r2SCAN run on MgCuSi (Imm2, no. 44) finished: bulk resistivity times mean free path along the axis where the product is largest = 18.2 ×10⁻¹⁶ Ω m²
r2SCAN run on YWN₂ (Pnma, no. 62) finished: bulk resistivity times mean free path along the axis where the product is largest = 115 ×10⁻¹⁶ Ω m²
r2SCAN run on La3Y5S8 (R-3m) finished: bulk resistivity times mean free path along the axis where the product is largest = 13.3 ×10⁻¹⁶ Ω m²
r²SCAN+rVV10 run on Sr₆AuAs₂N (P2₁/c, no. 14) finished: bulk resistivity times mean free path along the axis where the product is largest = 705 ×10⁻¹⁶ Ω m²
r2SCAN run on SrIrIn4 (Cmcm) finished: bulk resistivity times mean free path along the axis where the product is largest = 24.3 ×10⁻¹⁶ Ω m²
r2SCAN run on YScNiRu (P4mm, no. 99) finished: bulk resistivity times mean free path along the axis where the product is largest = 24.6 ×10⁻¹⁶ Ω m²
r2SCAN run on Y8Ni2Pd (C2/m) finished: bulk resistivity times mean free path along the axis where the product is largest = 31.9 ×10⁻¹⁶ Ω m², spin polarisation of the current = 15 %
r2SCAN run on Rh₂InGe (Pmmn, no. 59) finished: bulk resistivity times mean free path along the axis where the product is largest = 24.5 ×10⁻¹⁶ Ω m²
r2SCAN run on Ti₅NbBi₂ (I4/mmm, no. 139) finished: bulk resistivity times mean free path along the axis where the product is largest = 27.9 ×10⁻¹⁶ Ω m²
r2SCAN run on Ba₂Mg₁₂Zn₅ (R3̄m, no. 166) finished: bulk resistivity times mean free path along the axis where the product is largest = 22.7 ×10⁻¹⁶ Ω m²
r2SCAN run on La2IrZn16 (R3m) finished: bulk resistivity times mean free path along the axis where the product is largest = 22.5 ×10⁻¹⁶ Ω m²
r2SCAN run on Sc₄PdZn₂Al (R3̄m, no. 166) finished: bulk resistivity times mean free path along the axis where the product is largest = 17.0 ×10⁻¹⁶ Ω m²
r2SCAN run on Zr2FeAs (P21/m) finished: bulk resistivity times mean free path along the axis where the product is largest = 45.7 ×10⁻¹⁶ Ω m²
r2SCAN run on CaNi₂GeP (I4mm, no. 107) finished: bulk resistivity times mean free path along the axis where the product is largest = 11.4 ×10⁻¹⁶ Ω m²
r²SCAN+rVV10 run on BaAgSn₂Se₆ (C2/c, no. 15) finished: bulk resistivity times mean free path along the axis where the product is largest = 150 ×10⁻¹⁶ Ω m²
r2SCAN run on TiMo₂Ga₂ (P4/mbm, no. 127) finished: bulk resistivity times mean free path along the axis where the product is largest = 41.1 ×10⁻¹⁶ Ω m²
r2SCAN run on Pd₅Sb (C2/m, no. 12) finished: bulk resistivity times mean free path along the axis where the product is largest = 16.1 ×10⁻¹⁶ Ω m²
r2SCAN run on Sr₂RhAgC (P4/mmm, no. 123) finished: bulk resistivity times mean free path along the axis where the product is largest = 71.1 ×10⁻¹⁶ Ω m²
r2SCAN run on Ti₂W (P2₁/m, no. 11) finished: bulk resistivity times mean free path along the axis where the product is largest = 16.9 ×10⁻¹⁶ Ω m², spin polarisation of the current = 16 %
r2SCAN run on ScRu₂GaC (Cmcm, no. 63) finished: bulk resistivity times mean free path along the axis where the product is largest = 16.9 ×10⁻¹⁶ Ω m²
r2SCAN run on Mg₆Pd₁₀Ag (P3̄1m, no. 162) finished: bulk resistivity times mean free path along the axis where the product is largest = 19.6 ×10⁻¹⁶ Ω m²
r2SCAN run on Mg₄PdAg₅ (C2/m, no. 12) finished: bulk resistivity times mean free path along the axis where the product is largest = 11.1 ×10⁻¹⁶ Ω m²
r2SCAN run on Sc₈CuAg₂ (C2/m, no. 12) finished: bulk resistivity times mean free path along the axis where the product is largest = 71.5 ×10⁻¹⁶ Ω m²
r2SCAN run on HfMoGa₆ (P4/mmm, no. 123) finished: bulk resistivity times mean free path along the axis where the product is largest = 28.8 ×10⁻¹⁶ Ω m², spin polarisation of the current = 8 %